Simulation summary

| formula | space group | method | calculated direct gap Eg,dir [eV] |
|---|---|---|---|
| double perovskite Sr2AlTaO6 | Fm-3m | GGA-PBEsol | 3.586 |